DFT results

the Sr-Sn compound Sr2Sn [Fm-3m] was studied in PET-OMAD-S (machine-learned potential), where its unit cell volume (12 atoms) equals 494.9 Å³ and its volume per atom equals 41.24 Å³.
Within r²SCAN, the Sc-Rh compound ScRh3 [Pm-3m] is found to have a unit cell volume (4 atoms) of 59.32 Å³.
scandium telluride (Sc2Te3) [P2_1/m] was studied in vdW-DF, where its unit cell volume equals 324.5 Å³ and its number of atoms in the cell equals 10.
Within rigid-ion Morse (force field), barium tin oxide (Ba4Sn3O10) [I4/mmm] is found to have a unit cell volume (34 atoms) of 510.5 Å³ and a volume per atom of 15.01 Å³.
chalcopyrite AgAlTe2 was studied in PET-MAD-S 1.6+D3(BJ) (machine-learned potential), where its unit cell volume (Z = 4) equals 481.9 Å³.
the Zn-Hg-Cu compound ZnHg2Cu3 [P-3m1] was studied in PET-OMat-S (machine-learned potential), where its unit cell volume equals 93.37 Å³, its number of atoms in the cell equals 6 and its volume per atom equals 15.56 Å³.
strontium iridium germanide (SrIr3Ge7) [R-3c] was studied in r²SCAN, where its unit cell volume (hexagonal axes) equals 1140 Å³ and its number of atoms in the cell equals 66.
PtSi2 [Fm-3m] was studied in PET-OMat-S (machine-learned potential), where its unit cell volume equals 198.6 Å³ and its number of formula units Z equals 4.